{"formula": "K2Pd3S4", "sg": "Fddd", "xc": "r2SCAN+rVV10", "conventional cell volume [Å³]": 1634, "number of atoms in the cell": 72}
{"formula": "CuPtMo2S6", "sg": "C2/m", "xc": "r2SCAN+rVV10", "cell volume [Å³]": 2782, "number of atoms in the cell": 160}